Computed values

With PET-OMat-S (machine-learned potential), we obtain for BaCaV₂Ni₂Sb₄ (space group C222) a volume per atom of 23.7 Å3/atom.
Calculations on lutetium scandium oxide (space group P6₃/mmc) with r²SCAN yield an ion-clamped dielectric constant of 4.01, an ionic permittivity of 17.8, a refractive index of 2.00, a Δn of 0.001, a reflectance in the transparent region below the gap of 0.111 and an αel of 7.82 Å³ per formula unit.
With HSE06 + spin-orbit coupling, we obtain for electrons in CaMoO4 (space group C2/m) a thermoelectric power at 900 K and a carrier density of 1e+18 cm⁻³ of -740 μV/K, a thermoelectric power at 900 K and a carrier density of 1e+19 cm⁻³ of -542 μV/K, a thermoelectric power at 900 K and a carrier density of 1e+20 cm⁻³ of -344 μV/K and a thermoelectric power at 900 K and a carrier density of 1e+21 cm⁻³ of -156 μV/K.
With AM05, we obtain for SrCaO₂ (space group R3̄m) (-4.5% biaxial strain in the (11-20) plane) a strain energy per atom of 44.62 meV/atom and an average of the two in-plane principal stresses (tension taken as positive) of -10.93 GPa.
With r²SCAN, we obtain for SrLa₂Zn₉ (space group R3̄m) an EFG tensor eigenvalue Vzz for Sr of 3.85 ×10²¹ V/m², an EFG asymmetry parameter η at the Sr site of 0.00, an unsigned quadrupole coupling constant (QCC) of Sr of 28.4 MHz, a max. NQR freq. (Sr) of 4.73 MHz, an EFG tensor eigenvalue Vzz for La of -6.29 ×10²¹ V/m² and an EFG asymmetry parameter η at the La site of 0.00.
With r²SCAN+rVV10, we obtain for the monoclinic CuAl(112̄)/tetragonal CdSnAs₂(110) interface (remark: this method failed a lab check: work of separation) an interfacial work of separation of 1.46 J/m2.
With r²SCAN, we obtain for HfTa₃Ni₃Al₅ (space group Cm) (remark: the magnetic order is undecided) a magnetic moment per atom of 0.18 Bohr magnetons per atom.
Calculations on Sc₃PuS₆ (space group P2₁/m) with r²SCAN yield a magnetic moment per atom of 0.00 Bohr magnetons per atom.
With r²SCAN, we obtain for TiMn4Sn (space group F-43m) an unsigned quadrupole coupling constant (QCC) of Mn of 40.9 MHz, a max. NQR freq. (Mn) of 11.7 MHz, an EFG tensor eigenvalue Vzz for Sn of -1.90 ×10²¹ V/m² and an EFG asymmetry parameter η at the Sn site of 0.00.
With r²SCAN, we obtain for the (0001) facet of CoOs₃ (space group P6̄m2) a surface energy σ of 2.57 J/m2.
Calculations on HfRhAl (space group Pnma) with r²SCAN yield an EFG tensor eigenvalue Vzz for Hf of 12.1 ×10²¹ V/m², an EFG asymmetry parameter η at the Hf site of 0.33, an unsigned quadrupole coupling constant (QCC) of Hf of 984 MHz, a max. NQR freq. (Hf) of 209 MHz, an EFG tensor eigenvalue Vzz for Rh of 13.0 ×10²¹ V/m² and an EFG asymmetry parameter η at the Rh site of 0.75.
Calculations on KNdS₂ (space group R3̄m) (at 300 K) with r²SCAN+rVV10 yield a lattice thermal conductivity κL in the a direction of 5.4 W m-1 K-1, a phonon thermal conductivity along b of 5.4 W m-1 K-1 and a κph ∥ c of 2.6 W m-1 K-1.
With r²SCAN, we obtain for Ruddlesden–Popper Li₂SrTa₂O₇ (space group Cmcm) a root-mean-square displacement of tantalum atoms along a at 298 K of 0.062 Å, a root-mean-square displacement of tantalum atoms along b at 298 K of 0.054 Å, a u_rms,∥c(Ta, 298 K) of 0.054 Å, a root-mean-square displacement of oxygen atoms along a at 298 K of 0.091 Å, a root-mean-square displacement of oxygen atoms along b at 298 K of 0.084 Å and a u_rms,∥c(O, 298 K) of 0.086 Å.
With r²SCAN, we obtain for Cr₂FeN (space group Cmcm) an EFG tensor eigenvalue Vzz for Cr of -0.83 ×10²¹ V/m², an EFG asymmetry parameter η at the Cr site of 0.40, an unsigned quadrupole coupling constant (QCC) of Cr of 2.99 MHz, a max. NQR freq. (Cr) of 1.54 MHz, an EFG tensor eigenvalue Vzz for Fe of 3.04 ×10²¹ V/m² and an EFG asymmetry parameter η at the Fe site of 0.78.
With HSE, we obtain for TiAgAl₃ (space group P3m1) a lowest zone-center optical phonon frequency (negative if imaginary) of 125.5 cm⁻¹.
Calculations on Pb₄SnSe₅ (space group C2/m) with HSE yield a computed band-gap energy of 0.52 eV.
With r²SCAN + spin-orbit coupling, we obtain for Li₄MnCl₆F (space group I4̄m2) a magnetocrystalline anisotropy coefficient of 0.23 MJ/m³, a magnetic anisotropy energy (MAE) of 0.38 meV per magnetic atom and a spin magnetization of 0.18 T.
Calculations on a neutral Na-site vacancy in NaLi₄NBr₂ (space group R3̄m) (32-atom cell, from the pure elements) with SCAN (remark: doubtful: it includes the strain energy of another functional's geometry) yield a defect formation energy of 1.62 eV.
With r²SCAN, we obtain for α-sodium dodecaborate an energy above the ground-state hull of 0.0 meV/atom, an E_coh of 4.38 eV per atom and a ρ of 1.22 g cm⁻³.
With r²SCAN+rVV10 shifted to the HSE06 gap, we obtain for Cs₃TlZn₂Br₈ (space group P3̄m1) a photon energy at which the direct absorption coefficient reaches 1 μm⁻¹ of 4.58 eV, a computed E_onset − Eg of 0.47 eV, a photon energy at which the direct absorption coefficient reaches 10 μm⁻¹ of 4.61 eV, a direct absorption coefficient at 589 nm of 0.00 per μm and an ideal solar cell efficiency for a 0.5 μm thick absorber with direct absorption only of 0.0 %.
With r²SCAN+rVV10, we obtain for TlNpSe2F (space group P21/m) an EFG tensor eigenvalue Vzz for Tl of -2.52 ×10²¹ V/m², an EFG asymmetry parameter η at the Tl site of 0.84, an EFG tensor eigenvalue Vzz for F of 2.93 ×10²¹ V/m² and an EFG asymmetry parameter η at the F site of 0.51.
Calculations on KNbWO₆ (space group Ima2) with r²SCAN yield a volume per atom of 15.8 Å3/atom.
Calculations on Rb₂CoF₆ (space group Fm3̄m) with r²SCAN+U yield a ratio of bulk to shear moduli (K/G) of 2.29, a longitudinal wave speed cL of 3.01 km/s, a transverse speed of sound of 1.58 km/s, an average sound speed v_avg of 1.77 km/s, a Debye temperature of 206 K and an amorphous limit of the lattice thermal conductivity of 0.53 W m-1 K-1.
With LDA, we obtain for substitutional Se on the P site (site 1 of 3) in Ce₂Fe₁₂P₇ (space group P6̄) (1 in 14) an electronic density of states near the Fermi level (within about 0.4 eV) of 1.008 states/eV per atom, a spin polarisation in the vicinity of the Fermi level of 1.29 %, a cell spin magnetic moment of 2.017 μB and a largest atomic spin magnetic moment of 0.587 μB.